{"formula": "Ru3B4", "sg": "P63/mmc", "xc": "r²SCAN", "calculated density [g/cm3]": 8.61, "E_compound − E_competing phases [meV per atom]": -2, "atomization energy per atom [eV per atom]": 6.60, "density of states at the Fermi level [per eV per atom]": 0.23}
{"formula": "Eu2YAgSe4", "sg": "I4/mmm", "xc": "r²SCAN", "calculated density [g/cm3]": 6.36, "E_compound − E_competing phases [meV per atom]": 41, "atomization energy per atom [eV per atom]": 4.52, "density of states at the Fermi level [per eV per atom]": 0.09}
{"formula": "Ti2Al5Si", "sg": "P4/mmm", "xc": "r²SCAN", "calculated density [g/cm3]": 3.53, "E_compound − E_competing phases [meV per atom]": 17, "atomization energy per atom [eV per atom]": 4.42, "density of states at the Fermi level [per eV per atom]": 0.28}
{"formula": "double perovskite Cs2NaYCl6", "xc": "GGA-PBE", "calculated density [g/cm3]": 3.03, "E_compound − E_competing phases [meV per atom]": -19, "atomization energy per atom [eV per atom]": 3.72}
{"formula": "Nb5N7", "sg": "C2/m", "xc": "r²SCAN", "calculated density [g/cm3]": 6.60, "atomization energy per atom [eV per atom]": 6.59, "density of states at the Fermi level [per eV per atom]": 0.234}
{"formula": "Li2Mn2Fe7Ge9", "sg": "Cmmm", "xc": "r²SCAN", "calculated density [g/cm3]": 7.12, "atomization energy per atom [eV per atom]": 3.96, "density of states at the Fermi level [per eV per atom]": 0.396}
{"formula": "RbLuS2", "sg": "P63/mmc", "xc": "r2SCAN+rVV10", "calculated density [g/cm3]": 5.25, "E_compound − E_competing phases [meV per atom]": -209, "atomization energy per atom [eV per atom]": 5.02}
{"formula": "Ra5SbSe4", "sg": "C2/m", "xc": "r²SCAN", "calculated density [g/cm3]": 6.23, "atomization energy per atom [eV per atom]": 3.93}
{"formula": "NaCoSi2O6", "sg": "C2/c", "xc": "r²SCAN", "calculated density [g/cm3]": 3.91, "E_compound − E_competing phases [meV per atom]": 37, "atomization energy per atom [eV per atom]": 5.65}
{"formula": "PbFCl-type BaHCl", "experiment": "density = 4.15 g/cm³ (PbFCl type)", "xc": "GGA-PBE", "calculated density [g/cm3]": 4.07, "E_compound − E_competing phases [meV per atom]": -29, "atomization energy per atom [eV per atom]": 3.48}
{"formula": "Sc3Cu2AuSi3", "sg": "P-62m", "xc": "r²SCAN", "calculated density [g/cm3]": 6.14, "E_compound − E_competing phases [meV per atom]": 40, "atomization energy per atom [eV per atom]": 4.84, "density of states at the Fermi level [per eV per atom]": 0.26}
{"formula": "Mg3AsP", "sg": "P-3m1", "xc": "r²SCAN", "calculated density [g/cm3]": 2.93, "E_compound − E_competing phases [meV per atom]": 39, "atomization energy per atom [eV per atom]": 3.05}
{"formula": "LaMnIn", "sg": "Imma", "xc": "r²SCAN", "calculated density [g/cm3]": 6.82, "atomization energy per atom [eV per atom]": 3.55, "density of states at the Fermi level [per eV per atom]": 0.67}
{"formula": "1T-MnSe2", "xc": "r2SCAN+rVV10", "calculated density [g/cm3]": 5.66, "E_compound − E_competing phases [meV per atom]": -38, "atomization energy per atom [eV per atom]": 3.64, "density of states at the Fermi level [per eV per atom]": 0.28}
{"formula": "Cs2TiSe3", "sg": "C2/m", "xc": "GGA-PBE", "calculated density [g/cm3]": 3.73, "atomization energy per atom [eV per atom]": 3.73}
{"formula": "BiPt3Se5", "sg": "P31m", "xc": "r²SCAN", "calculated density [g/cm3]": 9.94, "E_compound − E_competing phases [meV per atom]": 9, "atomization energy per atom [eV per atom]": 3.98, "density of states at the Fermi level [per eV per atom]": 0.22}
{"formula": "FeNbI6", "sg": "P-1", "xc": "r2SCAN+U", "calculated density [g/cm3]": 5.38, "E_compound − E_competing phases [meV per atom]": 93, "density of states at the Fermi level [per eV per atom]": 0.11}
{"formula": "Ba3Sn5", "sg": "Cmcm", "xc": "r²SCAN", "calculated density [g/cm3]": 5.86, "E_compound − E_competing phases [meV per atom]": 11, "atomization energy per atom [eV per atom]": 3.52, "density of states at the Fermi level [per eV per atom]": 0.46}
{"formula": "Pb3(BO3)2", "sg": "C2/m", "xc": "vdW-DF3-opt2", "calculated density [g/cm3]": 7.39, "E_compound − E_competing phases [meV per atom]": 16}
{"formula": "ThNiRuB2", "sg": "C2/c", "xc": "r²SCAN", "calculated density [g/cm3]": 9.85, "E_compound − E_competing phases [meV per atom]": 63, "atomization energy per atom [eV per atom]": 6.39, "density of states at the Fermi level [per eV per atom]": 0.62}
{"formula": "AgBr", "sg": "Cmcm", "experiment": "AgBr (Fm-3m): cohesive energy = 118.7 kcal/mol (298 K); AgBr (face centered cubic, Fm-3m): density = 6.47 g/cm³", "xc": "r2SCAN+rVV10", "calculated density [g/cm3]": 6.56, "E_compound − E_competing phases [meV per atom]": 19, "atomization energy per atom [eV per atom]": 2.74}
{"formula": "ZrZnBi", "sg": "P4/nmm", "xc": "r²SCAN", "calculated density [g/cm3]": 8.81, "E_compound − E_competing phases [meV per atom]": 259, "atomization energy per atom [eV per atom]": 3.26, "density of states at the Fermi level [per eV per atom]": 0.80}
{"formula": "Yb2PtS4", "sg": "Cmmm", "xc": "r²SCAN", "calculated density [g/cm3]": 6.97, "E_compound − E_competing phases [meV per atom]": 103, "atomization energy per atom [eV per atom]": 4.63, "density of states at the Fermi level [per eV per atom]": 0.76}
{"formula": "Ta2RuB2", "sg": "P4/mbm", "xc": "r²SCAN", "calculated density [g/cm3]": 13.68, "E_compound − E_competing phases [meV per atom]": 38, "atomization energy per atom [eV per atom]": 7.64, "density of states at the Fermi level [per eV per atom]": 0.35}
{"formula": "Li2YBi", "sg": "Fm-3m", "xc": "r²SCAN", "calculated density [g/cm3]": 6.03, "E_compound − E_competing phases [meV per atom]": 330, "density of states at the Fermi level [per eV per atom]": 0.75}
{"formula": "SrSi2O5", "sg": "C2/c", "case": "no spin", "xc": "GGA-PBE", "calculated density [g/cm3]": 4.23, "atomization energy per atom [eV per atom]": 6.06}
{"formula": "CaMoO4", "sg": "Cmcm", "experiment": "CaMoO4 (scheelite, I41/a): density = 4.28 g/cm³", "xc": "r²SCAN", "calculated density [g/cm3]": 3.36, "E_compound − E_competing phases [meV per atom]": 68, "atomization energy per atom [eV per atom]": 5.87}
{"formula": "KPdAlBr6", "sg": "P21/m", "xc": "r2SCAN+rVV10", "calculated density [g/cm3]": 3.78, "atomization energy per atom [eV per atom]": 3.13}
{"formula": "KFeTi2O6", "sg": "Immm", "xc": "r²SCAN", "calculated density [g/cm3]": 3.54, "E_compound − E_competing phases [meV per atom]": 20, "atomization energy per atom [eV per atom]": 5.93}
{"formula": "Zn4Ge3Mo3O16", "sg": "Pmc21", "xc": "r²SCAN", "calculated density [g/cm3]": 6.13, "E_compound − E_competing phases [meV per atom]": 18, "atomization energy per atom [eV per atom]": 4.94}
{"formula": "BaGdF5", "sg": "C2/c", "xc": "GGA-PBE", "calculated density [g/cm3]": 5.81, "atomization energy per atom [eV per atom]": 5.63}
{"formula": "Tl5Nb2S4Cl9", "sg": "Immm", "xc": "r2SCAN+rVV10", "calculated density [g/cm3]": 5.37, "E_compound − E_competing phases [meV per atom]": -8, "atomization energy per atom [eV per atom]": 3.73}